DFT results

We ran HSE06 on K2CsAs7P4 [P-1] and found that its theoretical energy gap is 2.17 eV.
We ran HSE06 on Ba11Te9Cl4 [R-3m] and found that its theoretical energy gap is 2.58 eV.